compound  space group  functional  coefficient of the T-linear term in the electronic heat capacity [mJ/(mol K²)]
In$_2$CuTiS$_4$  Amm2, No. 38  PBEsol+DMFT  15.504